DFT results

- WMoS<sub>4</sub> (Cm, no. 8): r2SCAN+D3(BJ) volume of the conventional unit cell 429.3 Å³, number of formula units Z 4
- ZrNb<sub>3</sub>O<sub>6</sub> (R-3, no. 148): r²SCAN cell volume V (hexagonal axes) 843.6 Å³, number of formula units Z 6
- Ta<sub>2</sub>Ni<sub>4</sub>Ir<sub>3</sub>Se (Cmmm, no. 65): r2SCAN+rVV10 conventional cell volume 272.2 Å³, number of formula units Z 2
- GdNi<sub>2</sub>O<sub>4</sub> (C2/c, no. 15): r2SCAN+U unit cell volume 311.6 Å³, number of atoms in the cell 28
- ordered In<sub>0.5</sub>Ga<sub>0.25</sub>Al<sub>0.25</sub>As<sub>0.75</sub>P<sub>0.25</sub> (Cm, no. 8): r2SCAN+D3(BJ) cell volume 391.6 Å³, number of atoms in the cell 16, volume per atom 24.48 Å³
- BaIrNiCu (R3m, no. 160): BLYP unit cell volume (hexagonal axes, Z = 3) 271.8 Å³
- InGa<sub>2</sub>N<sub>3</sub> (Cmc2<sub>1</sub>, no. 36): PET-OMAD-S (machine-learned potential) unit-cell volume 302.7 Å³, number of formula units Z 4
- YAuPd4 (F-43m): GGA-PBEsol unit cell volume 406.1 Å³, number of atoms in the cell 24
- CaPbSn<sub>2</sub>O<sub>6</sub> (Pmm2, no. 25): SevenNet-l3i5 (machine-learned potential) unit cell volume 140.3 Å³, number of atoms in the cell 10, volume per atom 14.03 Å³
- rock-salt NbC (Fm-3m): DFT-LDA unit cell volume 88.36 Å³, number of atoms in the cell 8, volume per atom 11.04 Å³
- Zr<sub>3</sub>Fe<sub>2</sub>Cu (P4/mmm, no. 123): GGA-PBEsol cell volume V 94.75 Å³, number of atoms in the cell 6
- LiSc4Ru2 (R-3m): DFT-LDA conventional cell volume (hexagonal axes) 373.8 Å³, number of formula units Z 3
- Sr<sub>2</sub>Co<sub>2</sub>Ge<sub>2</sub>N (C2/m, no. 12): r²SCAN cell volume V 262.8 Å³, number of formula units Z 2, volume per atom 18.77 Å³
- TiTaAl<sub>6</sub> (C2/m, no. 12): GGA-PBEsol cell volume (Z = 2) 249.1 Å³
- Ba<sub>3</sub>SrPo<sub>4</sub> (Cmmm, no. 65): r2SCAN+rVV10 unit cell volume 706.1 Å³, number of formula units Z 2
- ZrIrSi (Pnma, no. 62): r²SCAN volume of the unit cell 192.5 Å³, number of atoms in the cell 12
- GaSc<sub>2</sub>N<sub>3</sub> (Immm, no. 71): GGA-PBE unit-cell volume (Z = 2) 132.3 Å³, volume per atom 11.03 Å³
- Cr<sub>5</sub>Mn (Cmmm, no. 65): r²SCAN unit cell volume (Z = 2) 160.1 Å³, volume per atom 13.34 Å³
- Na<sub>3</sub>O(OH) (Ima2, no. 46): r²SCAN unit-cell volume 331.7 Å³, number of formula units Z 4, volume per atom 13.82 Å³
- YCo<sub>3</sub>P<sub>2</sub> (Pmmn, no. 59): r²SCAN unit cell volume 466.2 Å³, number of atoms in the cell 36, volume per atom 12.95 Å³
- In<sub>4</sub>Bi<sub>3</sub>Sb (I4mm, no. 107): r²SCAN (remark: doubtful: it relaxed to a cell whose proportions differ from the given one's by over 8%) unit cell volume 500.4 Å³, number of atoms in the cell 16
- Sr<sub>2</sub>SnZrO<sub>6</sub> (I4/m, no. 87): GGA-PBEsol cell volume V 270.2 Å³, number of atoms in the cell 20
- NiWTe (P3m1, no. 156): BEEF-vdW unit-cell volume (Z = 1) 52.79 Å³
- ordered Mg<sub>0.8</sub>Cd<sub>0.2</sub>Te (I-4m2, no. 119): GGA-PBEsol unit cell volume 671.4 Å³, number of atoms in the cell 20
- Nb4B2SnSe (P-6m2): GGA-PBEsol volume of the conventional unit cell (Z = 1) 123.1 Å³, volume per atom 15.39 Å³
- SnZn<sub>2</sub>O<sub>3</sub> (Cm, no. 8): DFT-LDA unit cell volume (24 atoms) 317.3 Å³, volume per atom 13.22 Å³
- LiAs<sub>3</sub>O<sub>8</sub> (C2/m, no. 12): r²SCAN cell volume 277.2 Å³, number of formula units Z 2
- NaMoH5 (P4/nmm): GGA-PBE unit cell volume 110.5 Å³, number of atoms in the cell 14, volume per atom 7.890 Å³
- CaNi<sub>4</sub>Ge<sub>3</sub> (P4/mmm, no. 123): r²SCAN volume of the unit cell (Z = 1) 120.2 Å³, volume per atom 15.02 Å³
- CaNi2AgZn2 (P-3m1): DFT-LDA volume of the conventional unit cell (Z = 1) 93.49 Å³
- Au<sub>2</sub>Al<sub>2</sub>GeO<sub>6</sub> (C2/m, no. 12): GGA-PBEsol unit cell volume (22 atoms) 263.0 Å³
- MgYRh<sub>2</sub>Ga<sub>2</sub> (P-3m1, no. 164): HSE volume of the unit cell (Z = 1) 105.4 Å³